Q: What does r2SCAN give for ZnNi$_6$B$_3$ (space group Cmc2$_1$)?
A: The mean Bader charge (Ni) is 0.04 e, the mean Bader charge (Zn) is 0.52 e and the mean Bader charge (B) is -0.26 e.

Task: estimate the r2SCAN result for K3In2RhO6 (space group C2/m).
Answer: mean Bader charge (K) 0.82 e, mean Bader charge (In) 1.85 e, mean Bader charge (Rh) 1.29 e and mean Bader charge (O) -1.24 e

Q: What does r2SCAN give for MnCoN$_2$ (space group I-42d)?
A: The mean Bader charge (Co) is 1.11 e, the mean Bader charge (Mn) is 1.50 e and the mean Bader charge (N) is -1.30 e.

Q: What does r2SCAN give for NiSc$_2$Y (space group Immm)?
A: The mean Bader charge (Ni) is -2.44 e.

Q: What does r2SCAN give for LaTaO3(TeO3) (space group P-1)?
A: The mean Bader charge (La) is 2.26 e, the mean Bader charge (Ta) is 2.96 e, the mean Bader charge (Te) is 2.40 e and the mean Bader charge (O) is -1.27 e.

Q: What does r²SCAN+U give for BaYMn2O5 (space group P4/mmm)?
A: The mean Bader charge (Ba) is 1.56 e, the mean Bader charge (Y) is 2.24 e, the mean Bader charge (Mn) is 1.58 e and the mean Bader charge (O) is -1.39 e.

Task: estimate the r2SCAN result for ScAgAu3 (space group Cm).
Answer: mean Bader charge (Sc) 1.69 e, mean Bader charge (Ag) -0.03 e and mean Bader charge (Au) -0.56 e

Q: What does r²SCAN+U give for Ni$_5$TiP$_6$O$_{24}$ (space group R3)?
A: The mean Bader charge (Ni) is 1.51 e, the mean Bader charge (Ti) is 2.48 e, the mean Bader charge (P) is 3.89 e and the mean Bader charge (O) is -1.39 e.

Task: estimate the r2SCAN result for ZnIr$_2$ (space group Cm).
Answer: mean Bader charge (Ir) -0.30 e and mean Bader charge (Zn) 0.59 e

Q: What does r2SCAN give for Zr$_5$Mg (space group Cm)?
A: The mean Bader charge (Mg) is 1.32 e and the mean Bader charge (Zr) is -0.25 e.

Q: What does r2SCAN give for YAuGa (space group Pnma)?
A: The mean Bader charge (Y) is 1.76 e, the mean Bader charge (Au) is -1.62 e and the mean Bader charge (Ga) is -0.14 e.

Q: What does r²SCAN+rVV10 give for LaRbSiTe$_4$ (space group P2$_1$/m)?
A: The mean Bader charge (Rb) is 0.82 e, the mean Bader charge (La) is 1.76 e, the mean Bader charge (Si) is 0.96 e and the mean Bader charge (Te) is -0.88 e.

Task: estimate the r2SCAN result for Ga$_2$AgSc$_3$ (space group P4/mmm).
Answer: mean Bader charge (Sc) 1.44 e, mean Bader charge (Ag) -1.41 e and mean Bader charge (Ga) -1.46 e

Task: estimate the r2SCAN result for ZnAg$_3$Ba$_3$ (space group C2/m).
Answer: mean Bader charge (Ba) 1.14 e, mean Bader charge (Ag) -1.00 e and mean Bader charge (Zn) -0.40 e

Q: What does r2SCAN give for Pt$_3$Pd$_2$W (space group Cmmm)?
A: The mean Bader charge (W) is 1.38 e, the mean Bader charge (Pd) is -0.07 e and the mean Bader charge (Pt) is -0.41 e.

Q: What does r2SCAN give for RhZrHfSc (space group P4mm)?
A: The mean Bader charge (Sc) is 1.33 e, the mean Bader charge (Hf) is 0.81 e and the mean Bader charge (Rh) is -1.94 e.

Q: What does r2SCAN give for Al$_3$IrV$_{12}$ (space group Pmmm)?
A: The mean Bader charge (V) is 0.30 e, the mean Bader charge (Ir) is -2.42 e and the mean Bader charge (Al) is -0.39 e.

Task: estimate the r2SCAN result for Pt$_3$RhFe$_2$ (space group Cmmm).
Answer: mean Bader charge (Fe) 0.88 e, mean Bader charge (Rh) -0.03 e and mean Bader charge (Pt) -0.57 e

Task: estimate the r²SCAN+U+rVV10 result for VTiRbBr$_6$ (space group C2/c).
Answer: mean Bader charge (Rb) 0.87 e, mean Bader charge (Ti) 1.81 e, mean Bader charge (V) 1.36 e and mean Bader charge (Br) -0.67 e

Task: estimate the r²SCAN+rVV10 result for TlCs$_2$AsCl$_6$ (space group P2$_1$/c).
Answer: mean Bader charge (Cs) 0.89 e, mean Bader charge (Tl) 0.75 e, mean Bader charge (As) 1.34 e and mean Bader charge (Cl) -0.65 e

Q: What does r²SCAN+rVV10 give for AgPH$_2$Se$_2$ (space group C2/m)?
A: The mean Bader charge (Ag) is 0.33 e, the mean Bader charge (P) is 1.46 e, the mean Bader charge (H) is -0.49 e and the mean Bader charge (Se) is -0.40 e.

Q: What does r2SCAN give for OsPb$_2$NaO$_6$ (space group P2$_1$/c)?
A: The mean Bader charge (Na) is 0.88 e, the mean Bader charge (Pb) is 1.51 e, the mean Bader charge (Os) is 2.65 e and the mean Bader charge (O) is -1.09 e.

Task: estimate the r²SCAN+rVV10 result for MnBi$_2$Se$_4$ (space group Fd-3m).
Answer: mean Bader charge (Bi) 1.19 e, mean Bader charge (Mn) 1.15 e and mean Bader charge (Se) -0.88 e

Task: estimate the r2SCAN result for Al$_3$Au$_2$RhZr$_2$Hf (space group Amm2).
Answer: mean Bader charge (Hf) 1.72 e, mean Bader charge (Zr) 1.67 e, mean Bader charge (Rh) -3.61 e, mean Bader charge (Au) -2.92 e and mean Bader charge (Al) 1.47 e